According to r²SCAN, GaPt9Mn2 (P4/mmm) has a site moments (Mn) of 4.06 μB.
According to r²SCAN, Na2CmF6 (P-3) has a site moments (Cm) of 5.62 μB.
At the r2SCAN+U level, Cr2InBaO8 (P-3) shows a site moments (Cr) of 0.43 μB.
At the r²SCAN level, Nb3VIr4 (P2/m) shows a site moments (V) of 1.04 μB.
At the r2SCAN+U level, NpAc2CaO6 (P21/c) shows a site moments (Np) of 2.60 μB.
At the r²SCAN level, double perovskite IrLaBa2O6 (R-3) shows a site moments (Ir) of 0.88 μB and a site moments (O) of 0.11 μB.
At the r2SCAN+U level, IrNi2MgO6 (R3) shows a site moments (Ir) of -1.02 μB.
At the r²SCAN level, double perovskite IrLuSr2O6 shows a site moments (Ir) of 0.85 μB.
At the r²SCAN level, Al4TaTi5 (P4/mmm) shows a site moments (Ta) of 0.03 μB.
According to r2SCAN+U, V6CoBa7O21Cl4 (Cmcm) has a site moments (Co) of 2.62 μB.
According to r²SCAN, MnTcCeSi2 (I-4m2) has a site moments (Ce) of 0.53 μB, a site moments (Tc) of 0.08 μB, a site moments (Mn) of 3.11 μB and a site moments (Si) of -0.07 μB.
According to r²SCAN, AlNiGd (P-62m) has a site moments (Gd) of 7.11 μB.